## Mg4GaSn (space group P4/mmm)
DFT (LDA) results
volume of the unit cell: 141.2 Å³
number of formula units Z: 1

## Ta (space group I4/mmm)
EAM (force field) results
volume of the unit cell: 34.82 Å³
number of atoms in the cell: 2
volume per atom: 17.41 Å³

## HRbS (space group P2$_1$/m, monoclinic)
PBEsol+D3 results
volume of the unit cell (Z = 2): 149.8 Å³
volume per atom: 24.97 Å³

## MgCuZn (space group I4mm)
DFT (LDA) results
volume of the unit cell: 84.82 Å³
number of formula units Z: 2
volume per atom: 14.14 Å³

## SrLaAgS3 (space group C2/m)
PET-OMAD-S (machine-learned potential) results
volume of the unit cell (Z = 4): 582.3 Å³

## ordered Na$_{1.5}$Li$_{0.5}$SrSe$_2$ (space group Cm, monoclinic)
DFT-HSE06 results
volume of the unit cell: 537.9 Å³
number of atoms in the cell: 20

## CrSBr (space group Pmmn)
DFT (LDA) results
volume of the unit cell (Z = 2): 125.3 Å³
volume per atom: 20.88 Å³

## ordered Sc$_{0.5}$Al$_{2.5}$BN$_4$ (space group P3m1, trigonal)
DFT-r2SCAN results
volume of the unit cell: 156.9 Å³
number of atoms in the cell: 16